First-principles data

[r2SCAN] monoclinic N3 P1 Si1 (No. 4) (remark: signs depend on the cell's orientation): piezo constant e14 = -0.07 C/m2, piezo constant e16 = 0.09 C/m2, piezo constant e21 = -0.03 C/m2, piezo constant e22 = -0.07 C/m2, piezo constant e23 = -0.43 C/m2, piezo constant e25 = 0.01 C/m2
[r2SCAN] monoclinic Ba2 F1 Nb1 O9 P2 (No. 4) (remark: signs depend on the cell's orientation): piezo constant e14 = 0.03 C/m2, piezo constant e16 = 0.01 C/m2, piezo constant e21 = 0.03 C/m2, piezo constant e22 = -0.06 C/m2, piezo constant e23 = 0.02 C/m2, piezo constant e25 = -0.02 C/m2
[r2SCAN] monoclinic Ag2 O4 Si1 Zn1 (No. 7) (remark: signs depend on the cell's orientation): piezo constant e11 = 0.56 C/m2, piezo constant e12 = -0.28 C/m2, piezo constant e13 = -0.39 C/m2, piezo constant e15 = -0.15 C/m2, piezo constant e24 = 0.10 C/m2, piezo constant e26 = -0.15 C/m2
[r2SCAN+U and PBEsol+U] orthorhombic Ca3 Mn2 O7 (No. 36) (remark: signs depend on the cell's orientation): piezo constant e15 = -0.01 C/m2, piezo constant e24 = -0.21 C/m2, piezo constant e31 = 0.00 C/m2, piezo constant e32 = 0.10 C/m2, piezo constant e33 = -0.54 C/m2